Calculations on tetragonal NiRuGa2 [P4/mmm] with r²SCAN yield a conventional cell volume of 51.08 Å³, a number of atoms in the cell of 4 and a volume per atom of 12.77 Å³. Calculations on SrPbHf2O6 [P4/mmm] with vdW-DF-cx yield a volume of the conventional unit cell (10 atoms) of 139.9 Å³.